First-principles data

Within r2SCAN+rVV10, a (100)-oriented monoclinic AsSb2Se2 surface (#12) (outermost layer Se, subsurface Sb and As) is found to have an E_surf of 0.50 J/m2.
Within r2SCAN shifted to the HSE06 gap, Na2N2O3·H2O (Pbcm) is found to have a direct absorption onset at α = 1 μm⁻¹ of 4.56 eV, a computed absorption onset energy minus bandgap of 0.12 eV, a direct absorption onset at α = 10 μm⁻¹ of 4.77 eV, a coefficient of direct absorption for 589 nm light of 0.00 per μm and an ideal PCE at 0.5 μm absorber thickness (direct transitions only) of 0.0 %.
monoclinic CdClSbSe2 (#12) (at the lattice parameters of CdSbS2Cl) was studied in MACE-MPA-0 (machine-learned potential), where its bulk modulus K equals 41 GPa.
Within r2SCAN, monoclinic AlCrMn8Ta2 (#8) is found to have an elastic constant C44 of 78.6 GPa, an elastic constant C55 of 77.2 GPa, an elastic constant C66 of 93.5 GPa, an elastic constant C15 of 5.9 GPa, an elastic constant C25 of -0.3 GPa and an elastic constant C35 of -0.7 GPa.
In on Ga's site in InGa3O6 (P-1) (site 2i at 0.42 0.69 0.82, in the growth that favours it most) was studied in r2SCAN with HSE06 band edges, where its defect formation energy E^f for a mid-gap Fermi level equals 0.17 eV.
tetragonal AsGdOZn (#129) (for T = 300 K) was studied in r2SCAN, where its phonon frequency at which cumulative κ_lat reaches 50% of the total equals 61 1/cm and its phonon frequency at which cumulative κ_lat reaches 90% of the total equals 367 1/cm.
K2RhH2F8 (P21/c) was studied in r2SCAN, where its ⟨V_Bader⟩(K) equals 19.2 Å³, its ⟨V_Bader⟩(Rh) equals 10.5 Å³, its ⟨V_Bader⟩(H) equals 1.0 Å³ and its ⟨V_Bader⟩(F) equals 16.1 Å³.
Within r2SCAN, tetragonal AgLuS2 (#141) is found to have an average net Bader charge per Ag atom of 0.46 e, an average net Bader charge per Lu atom of 2.02 e and an average net Bader charge per S atom of -1.24 e.
rhombohedral In3Li3O8Rh (#166) was studied in r2SCAN + spin-orbit coupling, where its anisotropy constant K equals -3.28 MJ/m³, its magnetic anisotropy energy (MAE) equals -3.5 meV per magnetic atom and its spin-only magnetisation equals 0.07 T.
Within r2SCAN, monoclinic AgBa4Sn (#15) is found to have a net spin magnetisation including spin-orbit coupling of 0.28 μB per formula unit.
Within r2SCAN, tetragonal In4La5Y (#123) is found to have a magnetization M of 0.00 Bohr magnetons per atom.
monoclinic O6PdV2 (#12) was studied in r2SCAN shifted to the HSE06 gap, where its static index of refraction (electronic only) equals 2.88, its ε_inf equals 8.27, its n at 589 nm equals 3.04, its Δn (long-wavelength limit) equals 0.377, its birefringence (λ = 589 nm) equals 0.763 and its direct absorption onset at α = 1 μm⁻¹ equals 1.78 eV.
monoclinic Na3CmI6 (#5) was studied in r2SCAN+rVV10, where its local magnetic moment on Cm equals 6.83 μB.
tokyoite (Ba2HMnO9V2) (for T = 300 K) was studied in r2SCAN+U, where its frequency ω at which the normalized cumulative κ_L of 100 nm grains reaches 50% equals 58 1/cm and its frequency ω at which the normalized cumulative κ_L of 100 nm grains reaches 90% equals 354 1/cm.
NbN2F5 (Imm2) was studied in r2SCAN+rVV10, where its calculated density equals 2.80 g/cm³.
BaAg6Sn6 (Immm) was studied in r2SCAN, where its formation energy from the elements equals -0.09 eV/atom.
Within mBEEF, tetragonal CrF6Nb (#123) (in the ferromagnetic phase) is found to have a magnetization M of 0.20 Bohr magnetons per atom.
Within r2SCAN with HSE06 band edges, La incorporated on the Ca sublattice (La_Ca) in cubic CaIn2O4 (#227) (remark: further charges may be stable) is found to have a (+1/0) donor level above the valence band of 3.51 eV and a (+1/0) donor level below the conduction band of 0.05 eV.
tetragonal BiPd6Sb (#123) was studied in r2SCAN, where its computed SOC-corrected band gap equals 0.00 eV.
Mg2Mn3O8 (P63mc) was studied in HSE06 (remark: the magnetic order is undecided), where its maximum local magnetic moment equals 2.59 μB and its saturation magnetization equals 0.80 T.
Hf2MnCo (Fm-3m) was studied in r2SCAN, where its plasma energy equals 3.39 eV, its rms band velocity at the Fermi level equals 4.50 ×10⁵ m/s and its ρ_0 × λ equals 20.6 ×10⁻¹⁶ Ω m².
Within r2SCAN+rVV10, monoclinic Br5PmPu (#11) is found to have an atomic volume of 30.7 Å³/atom.
Within r2SCAN+rVV10, C20H26N4O6 (P-1) is found to have a [1−10] hole mass of 19 mₑ.
tetragonal Au5BrRb8 (#82) was studied in r2SCAN, where its ρ × λ (worst axis) equals 119 ×10⁻¹⁶ Ω m².